DFT results

| compound | symmetry | method | incompressibility [GPa] | lab value |
|---|---|---|---|---|
| Au2S4Sn3 | R-3m | r2SCAN+rVV10 | 70 | - |
| Cu3O6Ru | R-3 | r²SCAN | 172 | - |
| MnAl5 | C2/m | r²SCAN | 89 | - |
| GePt2Sr2 | Fdd2 | r²SCAN | 70 | - |
| Al2PdTi3 | Cmmm | r²SCAN | 129 | - |
| CoCr3CuTe6 | P312 | r²SCAN | 62 | - |
| monoclinic CaO5Si2 | - | HSE06, Reuss's bound, as under hydrostatic pressure | 172 | bulk modulus 178.2 GPa (titanite structure, A2/a, isothermal, high-pressure phase, K' fixed at 4, high-pressure X-ray diffraction) |
| FrLuO2 | P6_3/mmc | PBEsol | 92 | - |